DFT results

Task: estimate the r²SCAN+SOC result for holes in tetragonal ZrOS (space group P4/nmm).
Answer: Seebeck coefficient (1e+18 cm⁻³ doping, 600 K) 580 μV K⁻¹, Seebeck coefficient (1e+19 cm⁻³ doping, 600 K) 385 μV K⁻¹, Seebeck coefficient (1e+20 cm⁻³ doping, 600 K) 205 μV K⁻¹ and Seebeck coefficient (1e+21 cm⁻³ doping, 600 K) 69 μV K⁻¹

Q: What does r2SCAN give for Ba4YSbO8 (space group Cmmm)?
A: The E_hull is 0.0 meV/atom, the E_coh per atom is 5.59 eV per atom, the ρ_calc is 6.17 g/cc and the formation energy with SOC is -2.906 eV per atom.

Task: estimate the GLLB-SC result for YBi3S4Se2 (space group Pm).
Answer: electron effective mass 0.33 m₀

Q: What does HSE06+SOC give for In2GeSe4 (space group C2/m)?
A: The thermopower S at 300 K (undoped, direction of third-highest electrical conductivity) is -728 μV K⁻¹, the thermopower S at 600 K (undoped, direction of third-highest electrical conductivity) is -404 μV K⁻¹ and the thermopower S at 900 K (undoped, direction of third-highest electrical conductivity) is -305 μV K⁻¹.